First-principles data

According to r²SCAN, NbS2 in P-3m1 has a unit-cell volume (9 atoms) of 183.2 Å³. According to PET-OMAD-S (machine-learned potential), Nb2MoIr in Fm-3m has a unit-cell volume (Z = 4) of 256.6 Å³. According to GGA-PBEsol, CuV2Te4 in C2/m, #12 has a unit-cell volume of 309.2 Å³, a number of atoms in the cell of 14 and a volume per atom of 22.09 Å³. At the r2SCAN+U level, NaNp2F8 in P-1, #2 shows a unit-cell volume (11 atoms) of 155.4 Å³. At the rev-vdW-DF2 level, SnPt2SSe5 in P3m1 shows a unit-cell volume of 198.1 Å³, a number of formula units Z of 1 and a volume per atom of 22.01 Å³. At the r²SCAN level, AlTiO3F in P4_2/m, #84 shows a unit-cell volume of 475.2 Å³, a number of atoms in the cell of 48 and a volume per atom of 9.900 Å³. At the GGA-PBE level, GaAlSbBi in P3m1, #156 shows a unit-cell volume of 126.7 Å³ and a number of atoms in the cell of 4. At the r2SCAN+rVV10 level, TaF5 in C2/m shows a unit-cell volume of 635.0 Å³ and a number of atoms in the cell of 48. At the MACE-MPA-0 (machine-learned potential) level, CaAl2Si2-type BaCd2As2 in P-3m1, #164 shows a unit-cell volume (Z = 1) of 141.7 Å³ and a volume per atom of 28.33 Å³. According to PET-OMAD-S (machine-learned potential), chalcopyrite CdSiAs2 has a unit-cell volume (Z = 4) of 379.8 Å³. According to r²SCAN, K2LiScSb2 in P-4m2, #115 has a unit-cell volume of 190.7 Å³, a number of atoms in the cell of 6 and a volume per atom of 31.79 Å³. At the HSE level, Ga2In2PAs3 in Pmm2, #25 shows a unit-cell volume of 200.1 Å³, a number of formula units Z of 1 and a volume per atom of 25.01 Å³. According to PET-OMat-S (machine-learned potential), CoNi3Si8 in Pm-3m, #221 has a unit-cell volume of 157.2 Å³ and a number of formula units Z of 1. At the PET-OMat-S (machine-learned potential) level, Cs2AgAsBr6 in Fm-3m shows a unit-cell volume (40 atoms) of 1369 Å³. At the MACE-MPA-0 (machine-learned potential) level, KLi3S2 in R-3m, #166 shows a unit-cell volume (hexagonal axes, 18 atoms) of 339.4 Å³. According to GGA-PBE, HfPtSi in Pnma, #62 has a unit-cell volume (12 atoms) of 194.8 Å³.